First-principles data

TaTiVZrS8 (P2/m); PBEsol+DMFT; Sommerfeld coefficient γ: 60.59 mJ/(mol K²)
magnesium lutetium nickel phosphide (MgLuNi₂P₂) (P3̄m1, #164); PBEsol+DMFT; Sommerfeld coefficient γ: 4.380 mJ/(mol K²)
ScZrNi4Ga2 (Amm2); PBEsol+DMFT; Sommerfeld coefficient γ: 15.608 mJ/(mol K²)
VWAl (P3m1); PBEsol+DMFT; Sommerfeld coefficient γ: 3.036 mJ/(mol K²)
intermetallic RhPt₅ (P4/mmm, #123), +3% equibiaxial strain in (001); PBEsol+DMFT; Sommerfeld coefficient γ: 30.726 mJ/(mol K²)
intermetallic VPt₃, thin film exposing the (001) face, thickness ≈ 9 Å, indexed as {0001} in the underlying hexagonal cell, Rh substituted for the outermost Pt; PBEsol+DMFT; Sommerfeld coefficient γ: 15.804 mJ/(mol K²)
PdNiSb (F-43m), (110) surface, 6.2 Å film; PBEsol+DMFT; Sommerfeld coefficient γ: 9.159 mJ/(mol K²)
cobalt aluminum germanide (Co₄Al₃Ge) (Pmmm, #47), under uniaxial strain of -3% in the [001] direction, other dimensions fixed; PBEsol+DMFT; Sommerfeld coefficient γ: 22.560 mJ/(mol K²)
intermetallic Ca₂RhPt₃ (R3̄m, #166); PBEsol+DMFT; Sommerfeld coefficient γ: 5.682 mJ/(mol K²)
tantalum niobium germanide (TaNb₂Ge₂) (P4/mbm, #127); PBEsol+DMFT; Sommerfeld coefficient γ: 7.280 mJ/(mol K²)
VSnTaS6 (P3m1); PBEsol+DMFT; Sommerfeld coefficient γ: 26.001 mJ/(mol K²)
intermetallic WAg₂Ni₂ (C2/m, #12), -1% equibiaxial strain in (001); PBEsol+DMFT; Sommerfeld coefficient γ: 2.660 mJ/(mol K²)